Calculated properties

| crystal | symmetry | case | functional | result |
|---|---|---|---|---|
| In3GaO6 | R-3 | - | G0W0 with the Bethe-Salpeter equation (from r²SCAN) | lowest direct exciton energy (G0W0+BSE) 3.23 eV; computed exciton binding energy included in the optical gap 0.18 eV |
| tetragonal AgScGe2 | P4/mmm, no. 123 | - | r2SCAN | interband part of Im ε(ω) at a photon energy of 3 eV 12; interband part of Im ε(ω) at a photon energy of 5 eV 6.7 |
| hexagonal close-packed Ni | - | substitutional gallium (Ga_Ni), 1 of 36 replaced | r2SCAN | a-axis length 2.451 angstrom; c-axis lattice parameter 4.069 angstrom; average distance from the dopant site to its 12 nearest neighbors 2.478 angstrom; volumetric strain based on volume per atom 0.524 % |
| orthorhombic Zn2Cl3Br | Pmm2, no. 25 | - | TPSSh | computed VBM–CBM gap 4.14 eV |